Task: estimate the r2SCAN+rVV10 result for CeLa<sub>2</sub>Tl<sub>3</sub>Te<sub>6</sub> [C2/m, No. 12].
Answer: separation of the two highest valence bands in the VBM spin channel 0.05 eV and energy separation between the spin-up and spin-down valence-band maxima 0.01 eV